Hf(10-11)/Ta2C(01-11) stack | r²SCAN+rVV10 | work of separation (WoS): 4.90 J m⁻² | shortest interfacial contact distance: 2.29 Å | work function difference (film minus the substrate): -0.390 eV
RbScO2 (I-42d), (110) surface, 4.2 Å film | DFT-r2SCAN | surface IP: 4.4 eV